compound; symmetry; system; theory; remark; result; experimental value
PdSrO3; P63mc; -; r2SCAN; -; "magnitude of CQ(O) 7.93 MHz; highest O NQR frequency 2.36 MHz"; -
SnPb2S3; Imm2; -; r2SCAN+rVV10; -; "distance between the nearest tin and sulfur atoms 2.80 angstrom; distance between the nearest lead and sulfur atoms 2.91 angstrom"; -
Hf0.71Si0.23La0.06O1.97 glass; -; -; r2SCAN+rVV10; a learned potential made the glass; "material density 7.602 g/cm3; elastic modulus 113.113 GPa; average cation coordination number 5.828; average bond distance 2.064 angstrom; E_form -3.534 eV per atom"; -
CoV2Se4; C2/m; -; r2SCAN; -; splitting between the top valence band and the next same-spin band 0.10 eV; -
BeNpP; P63/mmc; -; r2SCAN; -; ρλ along the worst axis 40.3 ×10⁻¹⁶ Ω m²; -
rhombohedral chromium(III) chloride; -; -; r2SCAN+rVV10; -; "D_calc 2.996 g/cm3; nearest-neighbor distance averaged over all atoms 2.343 angstrom; length of lattice vector a 5.951 angstrom; cell length c 17.17 angstrom; average nearest-neighbor distance at the 6-coordinate Cr site 2.344 angstrom"; "a = 6 Å (FeCl3 type); CrCl3 (hexagonal): density 2.87 g/cm³ (298 K)"
HoP5 (holmium pentaphosphide); P21/m; at 300 K; r2SCAN; -; "a-axis κph within one 100 nm crystallite 3.3 W/m-K; b-axis lattice thermal conductivity of a single 100 nm grain 5.2 W/m-K; lattice thermal conductivity along the c axis within a single 100 nm grain 4.0 W/m-K"; -
TiTl2O5; Pnma; -; r2SCAN+rVV10; -; "electron Fröhlich coupling constant α 0.93; binding energy of the large electron polaron 59.8 meV; electron large-polaron effective mass 0.302 m_0; static dielectric constant ε0 in the Fröhlich polaron model 30.8; ⟨ħω_LO⟩ 63 meV"; -
Zn3Ti3C; Fd-3m; -; r2SCAN; -; "G 99 GPa; Young's modulus E 240 GPa"; -
Ga4Ti2Y; I4/mmm; Va_Y^{×} defect, Y-rich; r2SCAN; -; "formation energy of the unrelaxed defect 3.79 eV; net moment change 0.0 μ_B"; -
TeO2; Ima2; (010) surface, ending in O over TeO2, from the bulk band edges; r2SCAN; -; conduction band minimum below the vacuum level 3.9 eV; -
In5RbS8; C2/m; Br_S defect (site 4 of 4), 1 in 16; r2SCAN; -; "length of lattice vector a 19.49 angstrom; lattice parameter b 3.861 angstrom; cell length c 9.613 angstrom; ⟨dNN⟩ (dopant site, 3-fold coordination) 2.948 angstrom; lattice volume change on a per-atom basis 2.926 %"; -
WNbSiC3; Cm; -; PBEsol+DMFT; -; "highest long-lived on-site d-electron moment in the paramagnetic (PM) phase 0.025 μ_B; max. instantaneous d moment 1.620 μ_B; quasi-particle mass in units of the bare band mass 1.029"; -
CdLi2Ge; Fm-3m; -; rVV10; -; cell volume per atom 17 Å3/atom; -
β-NaFeO2-type lithium thioindate; -; -; r2SCAN; -; "mean on-site force constant Φii of Li 46 N/m; mean on-site force constant Φii of In 167 N/m; mean on-site force constant Φii of S 124 N/m"; -
LaKGeS4; P21; at 300 K; r2SCAN+rVV10; -; "a-axis κph within one 100 nm crystallite 0.83 W/m-K; b-axis lattice thermal conductivity of a single 100 nm grain 0.80 W/m-K; lattice thermal conductivity along the c axis within a single 100 nm grain 0.46 W/m-K"; -